Computed values

With r²SCAN + SOC, we obtain for As2 Se3 (R-3m, rhombohedral) (remark: The undoped crystal's own electrons and holes change the coefficient by 10 μV/K or more up to 10¹⁸ per cm³ at 600 K and up to 10¹⁹ at 900 K, and the second set's often at heavier doping and lower temperature too. Those values, of which some even have their sign reversed, hang on the gap, and on giving electrons and holes the same relaxation time. r2SCAN usually makes a gap too narrow. HSE06 gives these bands a gap of 0.74 eV) an intrinsic Seebeck coefficient along the a axis at room temperature of -398 μV/K, an intrinsic Seebeck coefficient along the a axis at 600 K of -196 μV/K, an intrinsic Seebeck coefficient along the a axis at 900 K of -130 μV/K, an undoped c-axis Seebeck coefficient at room temperature of 505 μV/K, an undoped c-axis Seebeck coefficient at 600 K of 258 μV/K and an undoped c-axis Seebeck coefficient at 900 K of 147 μV/K.